When Pd₂Rb₃CsH₈ (P-4, no. 81) is calculated with HSE06, the unit-cell volume is 313.1 Å³ and the number of formula units Z is 1. We ran r²SCAN on Y₃SiO (Pnma, no. 62) and found that its unit-cell volume (Z = 4) is 416.6 Å³.